{"compound": "ruthenium tribromide", "space_group": "C2/m, No. 12", "method": "rVV10", "conventional cell volume (Z = 4) [Å³]": 422.6}
{"compound": "Au₂Sn₂O₃", "space_group": "P2₁/c, No. 14", "method": "r²SCAN+rVV10", "cell volume V (Z = 4) [Å³]": 420.0}
{"compound": "ZrSnO₄", "space_group": "Cmmm, No. 65", "method": "DFT-LDA", "conventional cell volume [Å³]": 147.2, "number of atoms in the cell": 12}
{"compound": "In₄BP₂As₃", "space_group": "R3m, No. 160", "method": "PET-OMat-S (machine-learned potential)", "unit cell volume (hexagonal axes) [Å³]": 757.3, "number of formula units Z": 3, "volume per atom [Å³]": 25.24}
{"compound": "WRe₁₆OsAs₄₂", "space_group": "Cm, No. 8", "method": "r²SCAN+rVV10", "unit cell volume (Z = 2) [Å³]": 2024}
{"compound": "α-quartz germanium(IV) oxide", "method": "GGA-PBEsol", "unit cell volume (9 atoms) [Å³]": 122.6}
{"compound": "Mg₃Ag₄", "space_group": "R3̄, No. 148", "method": "r²SCAN", "conventional cell volume (hexagonal axes) [Å³]": 749.7, "number of formula units Z": 6, "volume per atom [Å³]": 17.85}
{"compound": "Co₃Pd", "space_group": "Pmm2, No. 25", "method": "EAM (force field)", "cell volume [Å³]": 48.76, "number of formula units Z": 1, "volume per atom [Å³]": 12.19}
{"compound": "MgZnO₂", "space_group": "Pmn2₁, No. 31", "method": "MACE-MPA-0+D3(BJ) (machine-learned potential)", "conventional cell volume [Å³]": 95.81, "number of atoms in the cell": 8}
{"compound": "Y6CuAuAl4", "space_group": "I4/mmm", "method": "GGA-PBEsol", "volume of the unit cell (24 atoms) [Å³]": 536.8}
{"compound": "Ca₂Pb₅Sb", "space_group": "P4/mmm, No. 123", "method": "r²SCAN", "cell volume [Å³]": 235.6, "number of formula units Z": 1}
{"compound": "AgSbSn", "space_group": "Amm2", "method": "r²SCAN+SOC", "volume of the unit cell [Å³]": 146.5, "number of atoms in the cell": 6, "volume per atom [Å³]": 24.41}
{"compound": "RuCu", "space_group": "P6̄m2, No. 187", "method": "GGA-PBEsol", "volume of the conventional unit cell [Å³]": 25.26, "number of formula units Z": 1, "volume per atom [Å³]": 12.63}
{"compound": "Ba₂Lu₂O₅", "space_group": "Ima2, No. 46", "method": "B3LYP+SOC", "unit cell volume [Å³]": 661.9, "number of formula units Z": 4}
{"compound": "C₈H₈N₄S", "space_group": "P1̄, No. 2", "method": "r²SCAN+rVV10", "cell volume V (42 atoms) [Å³]": 399.0}
{"compound": "NaHg₂TaF₈", "space_group": "P3̄1c, No. 163", "method": "HSE", "volume of the unit cell [Å³]": 508.6, "number of formula units Z": 2, "volume per atom [Å³]": 21.19}